First-principles data

Compound	Symmetry	Method	Result
tetragonal TiNi₁₂Zn₃	P4/mmm	r2SCAN meta-GGA	shortest Ni–Zn bond length 2.49 angstrom; dNN(Ni–Ni) 2.50 angstrom; shortest Ti–Ni bond length 2.51 angstrom
Rb3ErBi2S6	C2/m	r2SCAN+rVV10	shortest Er–S bond length 2.74 angstrom; shortest Bi–S bond length 2.84 angstrom; shortest Rb–S bond length 3.27 angstrom
rhombohedral AgAu₃S₂	R3̄m	r2SCAN+rVV10	shortest Au–S bond length 2.30 angstrom; shortest Ag–S bond length 2.44 angstrom
rhombohedral Li₄HoEr₃S₈	R3̄m	r2SCAN meta-GGA	shortest Er–S bond length 2.70 angstrom; shortest Ho–S bond length 2.71 angstrom; shortest Li–S bond length 2.71 angstrom
cubic Rb₂PaAt₆	Fm3̄m	r2SCAN+rVV10	shortest Pa–At bond length 3.11 angstrom; shortest Rb–At bond length 4.27 angstrom
tetragonal CuInSnSe₄	I4̄	r2SCAN+rVV10	shortest Cu–Se bond length 2.41 angstrom; shortest Sn–Se bond length 2.56 angstrom; shortest In–Se bond length 2.60 angstrom
tetragonal Hf₂ZnIn	P4/mmm	r2SCAN meta-GGA	shortest Hf–Zn bond length 2.87 angstrom; dNN(In–In) 3.05 angstrom
trigonal CmCuZnAs₂	P3m1	r2SCAN meta-GGA	shortest Cu–As bond length 2.48 angstrom; shortest Zn–As bond length 2.48 angstrom; minimum Cm–As interatomic distance 2.90 angstrom
monoclinic Ti₂Pd₃Cu₂	C2/m	r2SCAN meta-GGA	dNN(Cu–Cu) 2.58 angstrom; shortest Pd–Cu bond length 2.62 angstrom; shortest Ti–Pd bond length 2.64 angstrom
Na2CaFeCl6	P1	r2SCAN+U	shortest Fe–Cl bond length 2.46 angstrom; shortest Ca–Cl bond length 2.69 angstrom; shortest Na–Cl bond length 2.71 angstrom
orthorhombic Rb₂LiCoF₆	Immm	r2SCAN+U	shortest Co–F bond length 1.92 angstrom; shortest Li–F bond length 2.11 angstrom; shortest Rb–F bond length 2.88 angstrom
TcBe22	Fd-3m	r2SCAN meta-GGA	dNN(Be–Be) 2.03 angstrom; shortest Tc–Be bond length 2.49 angstrom
orthorhombic AuP	Imma	r2SCAN meta-GGA	dNN(P–P) 2.20 angstrom; shortest Au–P bond length 2.33 angstrom
monoclinic RuZnSb₆	C2/m	r2SCAN+rVV10	shortest Ru–Sb bond length 2.61 angstrom; shortest Zn–Sb bond length 2.73 angstrom
rhombohedral LaAuBi	R3̄m	r2SCAN+rVV10	shortest Au–Bi bond length 3.04 angstrom; shortest La–Au bond length 3.10 angstrom
orthorhombic ZrGaAl₆	Cmmm	r2SCAN meta-GGA	dNN(Al–Al) 2.58 angstrom; shortest Ga–Al bond length 2.74 angstrom; shortest Zr–Al bond length 2.79 angstrom
monoclinic BiScS₂	C2/c	r2SCAN+rVV10	shortest Sc–S bond length 2.55 angstrom; shortest Bi–S bond length 2.77 angstrom
Hf2CuGe4	Cmcm	r2SCAN meta-GGA	shortest Cu–Ge bond length 2.46 angstrom; dNN(Ge–Ge) 2.60 angstrom; shortest Hf–Ge bond length 2.75 angstrom
triclinic Tl₂MoI₄Cl₂	P1̄	r2SCAN+U+rVV10	shortest Mo–Cl bond length 2.45 angstrom; shortest Mo–I bond length 2.82 angstrom; shortest Tl–Cl bond length 3.09 angstrom
orthorhombic Zr₂NbPt	Ama2	r2SCAN meta-GGA	shortest Zr–Nb bond length 2.65 angstrom; dNN(Zr–Zr) 2.69 angstrom; shortest Nb–Pt bond length 2.96 angstrom
rhombohedral Li₄PmTb₃Te₈	R3̄m	r2SCAN+rVV10	shortest Li–Te bond length 3.01 angstrom; shortest Tb–Te bond length 3.08 angstrom; shortest Pm–Te bond length 3.13 angstrom
La6Pd2Au	Immm	r2SCAN meta-GGA	dNN(Pd–Pd) 2.85 angstrom; shortest La–Pd bond length 2.87 angstrom; shortest La–Au bond length 3.19 angstrom
monoclinic Ra₆Po₅	C2/m	r2SCAN+rVV10	shortest Ra–Po bond length 3.65 angstrom
rhombohedral Sr₆CdSn(BO₃)₆	R3̄	r2SCAN meta-GGA	shortest B–O bond length 1.36 angstrom; shortest Sn–O bond length 2.05 angstrom; shortest Cd–O bond length 2.34 angstrom; shortest Sr–O bond length 2.50 angstrom